- perovskite TlMnF₃: HSE calculated energy band gap 4.36 eV